Hf₃Al/amorphous SiO₂; r²SCAN (remark: a learned potential made the glass); gate electrode EWF 3.907 eV; Φ_m,vac (separated metal slab) 3.578 eV; work per unit area to separate the interface without relaxation 2.770 J m⁻²
Bi3Cd on amorphous Al2O3; r²SCAN (remark: a learned potential made the glass; this method failed a lab check: effective work function on HfO₂); gate electrode EWF 4.302 eV
Mn₃Ta/amorphous HfO₂; r²SCAN (remark: a learned potential made the glass; this method failed a lab check: effective work function on HfO₂); gate electrode EWF 3.825 eV
crystalline V₃AlN₄/amorphous HfO₂; r²SCAN (remark: a learned potential made the glass; this method failed its lab check); gate electrode EWF 4.022 eV
crystalline TiN/amorphous HfO₂, with 4.5 O/nm² at the interface; r²SCAN (remark: a learned potential made the glass; this method failed its lab check); gate electrode EWF 5.116 eV
largely disordered Ta₃Be/amorphous HfO₂, with 2 O/nm² at the interface; r²SCAN (remark: a learned potential made the glass; this method failed its lab check); gate electrode EWF 3.702 eV
largely disordered Cu₃Sc/amorphous Al₂O₃; r²SCAN (remark: a learned potential made the glass; this method failed its lab check); gate electrode EWF 3.332 eV
crystalline Mo₃W/amorphous Al₂O₃, with 7 O/nm² at the interface; r²SCAN (remark: a learned potential made the glass; this method failed its lab check); gate electrode EWF 5.067 eV
largely disordered PtZr/amorphous HfSiO₄; r²SCAN (remark: a learned potential made the glass; this method failed its lab check); gate electrode EWF 3.988 eV
Ru₃Ag/amorphous ZrO₂; r²SCAN (remark: a learned potential made the glass; this method failed a lab check: effective work function on HfO₂); gate electrode EWF 4.19 eV
crystalline Ti₃AlC₄/amorphous HfO₂, with 7 O/nm² at the interface; r²SCAN (remark: a learned potential made the glass; this method failed its lab check); gate electrode EWF 4.002 eV
Ru₃Pt/amorphous SiO₂; r²SCAN (remark: a learned potential made the glass); gate electrode EWF 4.623 eV; Φ_m,vac (separated metal slab) 4.850 eV; work per unit area to separate the interface without relaxation 0.704 J m⁻²